Computed values

* tetragonal ZrSiO4 in I41/amd, No. 141, (Y_{Zr}–F_{O}) defect complex: PBE0 E(0/+) - E_VBM 0.40 eV
* orthorhombic AgCsCl2, Va_{Cl}, Wyckoff position 4c at (0, 0.72, 0.25): HSE E(-/+) - E_VBM 2.00 eV, E_CBM - E(-/+) 1.79 eV
* orthorhombic Mo3Sc2O12, vanadium at the scandium position: r²SCAN with HSE06 band edges (remark: further charges may be stable) E(+/2+) - E_VBM 1.92 eV, E_CBM - E(+/2+) 3.23 eV, E(0/+) - E_VBM 2.79 eV, E_CBM - E(0/+) 2.35 eV, E(-/0) - E_VBM 4.06 eV, E_CBM - E(-/0) 1.08 eV
* orthorhombic Zn2BaAs2, Va_{Zn}, Wyckoff position 4c at (0.1, 0.25, 0.05): HSE E(-/0) - E_VBM 0.00 eV, E_CBM - E(-/0) 0.78 eV, E(2-/-) - E_VBM 0.04 eV, E_CBM - E(2-/-) 0.74 eV
* orthorhombic CsBF4 in Pnma, No. 62, Va_{F}, Wyckoff position 4c at (0.4, 0.25, 0.84): HSE E(0/+) - E_VBM 7.09 eV, E_CBM - E(0/+) 2.95 eV, E(-/0) - E_VBM 8.93 eV, E_CBM - E(-/0) 1.11 eV
* monoclinic HfO2 in P21/c, Sc on Hf's site next to W on Hf's site: HSE E(+/2+) - E_VBM 0.15 eV, E_CBM - E(+/2+) 5.53 eV, E(0/+) - E_VBM 3.04 eV, E_CBM - E(0/+) 2.65 eV, E(-/0) - E_VBM 3.72 eV, E_CBM - E(-/0) 1.97 eV
* α-As2Te3, Ni_{As}, Wyck. 4i, x/a = 0.29, y/b = 0, z/c = 0.86: HSE E(0/+) - E_VBM 0.06 eV, E_CBM - E(0/+) 0.68 eV, E(-/0) - E_VBM 0.18 eV, E_CBM - E(-/0) 0.56 eV
* AgCuGa2Te2Se2 in C2, Si on Ga's site, site 2a at 0 0.51 0: r²SCAN+rVV10 with HSE06 band edges E(0/+) - E_VBM 1.18 eV, E_CBM - E(0/+) 0.01 eV
* tellurantimony (Sb2Te3), Zr_{Sb}: r²SCAN+rVV10 with HSE06 band edges E(0/+) - E_VBM 0.43 eV, E_CBM - E(0/+) 0.00 eV
* scheelite-type MoCaO4, Ca_{Mo}: r²SCAN with HSE06 band edges E(3+/4+) - E_VBM 0.31 eV, E_CBM - E(3+/4+) 4.58 eV, E(2+/3+) - E_VBM 1.35 eV, E_CBM - E(2+/3+) 3.53 eV, E(+/2+) - E_VBM 1.62 eV, E_CBM - E(+/2+) 3.26 eV
* ordered GeSe0.25S0.75 in P-1, no. 2, Nd replacing Ge, lattice site 2i, frac. coords [0.38, 0.25, 0.88]: HSE (remark: further charges may be stable; 4f levels left out) E(0/+) - E_VBM 1.63 eV, E_CBM - E(0/+) 0.01 eV
* GeSi7 in P-43m, As on Ge's site: r²SCAN with HSE06 band edges E(0/+) - E_VBM 0.94 eV, E_CBM - E(0/+) 0.03 eV
* HfZrO4 in Cmmm, Ti on Zr's site: DD-RSH-CAM E(+/2+) - E_VBM 1.07 eV, E_CBM - E(+/2+) 5.38 eV, E(0/+) - E_VBM 1.55 eV, E_CBM - E(0/+) 4.90 eV, E(-/0) - E_VBM 3.80 eV, E_CBM - E(-/0) 2.65 eV
* monoclinic ZrO2 in P21/c, No. 14, (Ti_{Zr}–Ga_{Zr}) defect complex: PBE0 (remark: a level of Ga_Zr–Ti_Zr may be missing) E(-/0) - E_VBM 1.22 eV, E(2-/-) - E_VBM 4.33 eV, E(3-/2-) - E_VBM 5.57 eV
* monoclinic ZnGaInO4 in P2/m, No. 10, (Va_{Ga}–Li_{Zn}) defect complex, ordered alloy structure: HSE (remark: the host may rearrange around Li_Zn–v_Ga(+2); the host may rearrange around Li_Zn–v_Ga(+1); Li_Zn–v_Ga can rearrange into a lower defect) E(+/2+) - E_VBM 0.62 eV, E_CBM - E(+/2+) 2.36 eV
* orthorhombic ZnMg2Se2S in Cmc21, No. 36, Va_{Se}: DD-RSH-CAM E(0/2+) - E_VBM 2.61 eV, E_CBM - E(0/2+) 1.78 eV, E(-/0) - E_VBM 4.14 eV, E_CBM - E(-/0) 0.26 eV